DFT results

| compound | symmetry | method | result |
|---|---|---|---|
| MgNi2O4 | Cm | r²SCAN+U | magnetic Curie temperature 63 K; mean-field ordering temperature 100 K; Curie–Weiss θ -49 K; bandwidth of spin-wave excitations 70 meV |
| KMnF6 | #2 | r²SCAN+U | magnetic Curie temperature 25 K; mean-field ordering temperature 38 K; Curie–Weiss θ 38 K; bandwidth of spin-wave excitations 18 meV; magnon stiffness constant D 32 meV Å²; exchange stiffness constant 0.24 pJ/m |
| Tl3Zn2VF9 | #164 | r²SCAN+U | magnetic Curie temperature 0.51 K; mean-field ordering temperature 0.71 K; Curie–Weiss θ 0.71 K; bandwidth of spin-wave excitations 0.18 meV; magnon stiffness constant D 0.72 meV Å²; exchange stiffness constant 0.00 pJ/m |
| Ag2VF6 | #14 | r²SCAN+U | magnetic Curie temperature 1.4 K; mean-field ordering temperature 1.9 K; Curie–Weiss θ 1.9 K; bandwidth of spin-wave excitations 1.9 meV; magnon stiffness constant D 4.1 meV Å²; exchange stiffness constant 0.01 pJ/m |
| VF4 | C2/c | r²SCAN+U+rVV10 | magnetic Curie temperature 2.6 K; mean-field ordering temperature 8.9 K; Curie–Weiss θ 8.9 K; bandwidth of spin-wave excitations 9.2 meV; magnon stiffness constant D 3.0 meV Å²; exchange stiffness constant 0.02 pJ/m |
| AuTi2S4 | #227 | DFT-r2SCAN | magnetic Curie temperature 153 K; mean-field ordering temperature 219 K; Curie–Weiss θ 219 K; bandwidth of spin-wave excitations 350 meV |
| Rb4NaF6 | #167 | DFT-r2SCAN | magnetic Curie temperature 40 K; mean-field ordering temperature 89 K; Curie–Weiss θ 89 K; bandwidth of spin-wave excitations 529 meV |
| Ni2InTaO6 | #146 | r²SCAN+U | magnetic Curie temperature 40 K; mean-field ordering temperature 66 K; Curie–Weiss θ -75 K; bandwidth of spin-wave excitations 19 meV |